Ag3PO4 in I-42m, holes; HSE06 with spin–orbit coupling; thermopower at 300 K for a doping level of 1e+18 cm⁻³ 653 μV K⁻¹; thermopower at 300 K for a doping level of 1e+19 cm⁻³ 456 μV K⁻¹; thermopower at 300 K for a doping level of 1e+20 cm⁻³ 266 μV K⁻¹; thermopower at 300 K for a doping level of 1e+21 cm⁻³ 108 μV K⁻¹
KSmTe$_2$ in #166, electrons; r²SCAN with spin–orbit coupling; thermopower at 300 K for a doping level of 1e+18 cm⁻³ -528 μV K⁻¹; thermopower at 300 K for a doping level of 1e+19 cm⁻³ -332 μV K⁻¹; thermopower at 300 K for a doping level of 1e+20 cm⁻³ -151 μV K⁻¹; thermopower at 300 K for a doping level of 1e+21 cm⁻³ -43 μV K⁻¹
ordered Hg$_{0.75}$Cd$_{0.25}$S in #121, electrons; HSE06 with spin–orbit coupling; thermopower at 300 K for a doping level of 1e+18 cm⁻³ -190 μV K⁻¹; thermopower at 300 K for a doping level of 1e+19 cm⁻³ -62 μV K⁻¹
AuAlSe2 in P42/m, holes; r²SCAN with spin–orbit coupling; thermopower at 300 K for a doping level of 1e+18 cm⁻³ 524 μV K⁻¹; thermopower at 300 K for a doping level of 1e+19 cm⁻³ 328 μV K⁻¹; thermopower at 300 K for a doping level of 1e+20 cm⁻³ 149 μV K⁻¹; thermopower at 300 K for a doping level of 1e+21 cm⁻³ 41 μV K⁻¹
Ba$_2$BiSbO$_6$ in #225, holes; HSE06 with spin–orbit coupling; thermopower at 300 K for a doping level of 1e+18 cm⁻³ 598 μV K⁻¹; thermopower at 300 K for a doping level of 1e+19 cm⁻³ 401 μV K⁻¹; thermopower at 300 K for a doping level of 1e+20 cm⁻³ 213 μV K⁻¹; thermopower at 300 K for a doping level of 1e+21 cm⁻³ 59 μV K⁻¹
Tl$_2$P$_2$S$_6$ in #71, holes; r²SCAN with spin–orbit coupling; thermopower at 300 K for a doping level of 1e+18 cm⁻³ 665 μV K⁻¹; thermopower at 300 K for a doping level of 1e+19 cm⁻³ 467 μV K⁻¹; thermopower at 300 K for a doping level of 1e+20 cm⁻³ 270 μV K⁻¹; thermopower at 300 K for a doping level of 1e+21 cm⁻³ 99 μV K⁻¹
Ca$_3$LaP$_2$N in #71, holes; r²SCAN with spin–orbit coupling (remark: The undoped crystal's own electrons and holes change the coefficient by 10 μV/K or more up to 10¹⁸ per cm³ at 900 K, and the second set's often at heavier doping and lower temperature too. Those values hang on the gap, and on giving electrons and holes the same relaxation time. r2SCAN usually makes a gap too narrow. HSE06 gives these bands a gap of 1.41 eV); thermopower at 300 K for a doping level of 1e+18 cm⁻³ 557 μV K⁻¹; thermopower at 300 K for a doping level of 1e+19 cm⁻³ 360 μV K⁻¹; thermopower at 300 K for a doping level of 1e+20 cm⁻³ 174 μV K⁻¹; thermopower at 300 K for a doping level of 1e+21 cm⁻³ 52 μV K⁻¹
Cs$_2$GeCl$_6$ in #225, electrons; HSE06 with spin–orbit coupling; thermopower at 300 K for a doping level of 1e+18 cm⁻³ -426 μV K⁻¹; thermopower at 300 K for a doping level of 1e+19 cm⁻³ -234 μV K⁻¹; thermopower at 300 K for a doping level of 1e+20 cm⁻³ -81 μV K⁻¹; thermopower at 300 K for a doping level of 1e+21 cm⁻³ -19 μV K⁻¹
Ta$_3$N$_5$ in #63, holes; HSE06 with spin–orbit coupling; thermopower at 300 K for a doping level of 1e+18 cm⁻³ 531 μV K⁻¹; thermopower at 300 K for a doping level of 1e+19 cm⁻³ 335 μV K⁻¹; thermopower at 300 K for a doping level of 1e+20 cm⁻³ 158 μV K⁻¹; thermopower at 300 K for a doping level of 1e+21 cm⁻³ 39 μV K⁻¹
MgPt$_3$O$_6$ in #65, electrons; r²SCAN with spin–orbit coupling (remark: The undoped crystal's own electrons and holes change the coefficient by 10 μV/K or more up to 10²⁰ per cm³ at 600 K and up to 10²⁰ at 900 K, and the second set's often at heavier doping and lower temperature too. Those values, of which some even have their sign reversed, hang on the gap, and on giving electrons and holes the same relaxation time. r2SCAN usually makes a gap too narrow. HSE06 gives these bands a gap of 1.21 eV); thermopower at 300 K for a doping level of 1e+18 cm⁻³ -724 μV K⁻¹; thermopower at 300 K for a doping level of 1e+19 cm⁻³ -530 μV K⁻¹; thermopower at 300 K for a doping level of 1e+20 cm⁻³ -334 μV K⁻¹; thermopower at 300 K for a doping level of 1e+21 cm⁻³ -149 μV K⁻¹
InMoO$_4$F in #12, holes; r²SCAN with spin–orbit coupling (remark: The holes are so heavy that they may hop rather than move in bands, which the calculation assumes); thermopower at 300 K for a doping level of 1e+18 cm⁻³ 758 μV K⁻¹; thermopower at 300 K for a doping level of 1e+19 cm⁻³ 560 μV K⁻¹; thermopower at 300 K for a doping level of 1e+20 cm⁻³ 362 μV K⁻¹; thermopower at 300 K for a doping level of 1e+21 cm⁻³ 171 μV K⁻¹
Na$_2$BaSi$_2$O$_6$ in #4, holes; r²SCAN with spin–orbit coupling; thermopower at 300 K for a doping level of 1e+18 cm⁻³ 705 μV K⁻¹; thermopower at 300 K for a doping level of 1e+19 cm⁻³ 507 μV K⁻¹; thermopower at 300 K for a doping level of 1e+20 cm⁻³ 309 μV K⁻¹; thermopower at 300 K for a doping level of 1e+21 cm⁻³ 113 μV K⁻¹